DFT results

Crystal; Space group; Theory; Result
FeHfSb2; P-3m1; HSE06; "cell volume 82.60 Å³; number of formula units Z 1; volume per atom 20.65 Å³"
K4NaLiB2P4; Cm; PBEsol+D3; "cell volume 592.2 Å³; number of formula units Z 2; volume per atom 24.68 Å³"
carborundum (SiC); P3m1; PBE; cell volume (Z = 5) 104.9 Å³
Ti8Nb2CrSb5; I422; r2SCAN; "cell volume 587.2 Å³; number of formula units Z 2"
Mg3FeO6; P1; r2SCAN; "cell volume 205.0 Å³; number of formula units Z 2; volume per atom 10.25 Å³"
Sc2ZrTi3Nb2C8; C2/m; r2SCAN+rVV10; "cell volume 360.2 Å³; number of formula units Z 2; volume per atom 11.26 Å³"
SnPbTi2O6; P4mm; PBEsol; "cell volume 130.1 Å³; number of atoms in the cell 10; volume per atom 13.01 Å³"
Ge5Si; P3m1; PBEsol; cell volume (Z = 1) 133.6 Å³
LaScSiH; I4/mmm; r2SCAN; "cell volume 315.7 Å³; number of atoms in the cell 16; volume per atom 19.73 Å³"
VMo8; I4/mmm; HSE03; cell volume (Z = 2) 272.6 Å³
bct indium metal; -; PBE; "cell volume 55.04 Å³; number of atoms in the cell 2; volume per atom 27.52 Å³"
RhPt; R-3m; PBE; cell volume (hexagonal axes, 6 atoms) 89.03 Å³
Zr3VN4; Pm-3m; PBE; "cell volume (8 atoms) 92.40 Å³; volume per atom 11.55 Å³"
Li2TcI6; C2/m; optB88-vdW; "cell volume (18 atoms) 594.9 Å³; volume per atom 33.05 Å³"
Sc4AlGaN6; Cmmm; revTPSS; cell volume (24 atoms) 259.0 Å³
RuZn4Cd2; I4/mmm; r2SCAN; "cell volume (Z = 2) 235.8 Å³; volume per atom 16.85 Å³"
Pd5Pb; R-3m; r2SCAN; cell volume (hexagonal axes, Z = 12) 1166 Å³
Sr2MnPd3Ge4; P-4m2; r2SCAN; cell volume (10 atoms) 199.4 Å³
PdPt2Be3; P-3m1; r2SCAN; "cell volume 67.56 Å³; number of atoms in the cell 6"
PtSe; P4_2/mmc; SG4; cell volume (Z = 2) 84.88 Å³
MoZnInF6; P312; HSE06; cell volume (9 atoms) 159.1 Å³
CaCdGe; P-62m; PET-OMAD-S (machine-learned potential); "cell volume 200.6 Å³; number of atoms in the cell 9"
Ca4DyO5; R-3m; r2SCAN; "cell volume (hexagonal axes) 411.0 Å³; number of atoms in the cell 30"
ordered Mg0.2Hg0.8S; I-4; PBEsol; cell volume (20 atoms) 497.2 Å³